Computed values

## Br₅Cs₄IMg (space group No. 9)
r2SCAN results
unit-cell volume (44 atoms): 1877 Å³

## AlIrNiZn (space group No. 160)
r2SCAN results
cell volume (hexagonal axes): 303.8 Å³
number of formula units Z: 6
volume per atom: 12.66 Å³

## Ta₄Ti (space group No. 166)
r2SCAN results
unit cell volume (hexagonal axes): 267.4 Å³
number of formula units Z: 3

## Mn5Si3-type Si₃Zr₅ (space group No. 193)
HSEsol results
unit-cell volume (16 atoms): 299.5 Å³
volume per atom: 18.72 Å³

## Nb3GaN (space group Cmcm)
PBEsol results
cell volume V (Z = 4): 284.8 Å³

## Ba₂CrMnO₆ (space group No. 123)
PBEsol results
remark: not the ground state
cell volume V (Z = 1): 118.9 Å³

## Al₇Fe₂Mn₂ (space group No. 12)
BEEF-vdW results
remark: doubtful
unit cell volume: 303.0 Å³
number of atoms in the cell: 22
volume per atom: 13.77 Å³

## Ge₄SSe₇Sn₄ (space group No. 1)
rev-vdW-DF2 results
volume of the conventional unit cell: 401.9 Å³
number of atoms in the cell: 16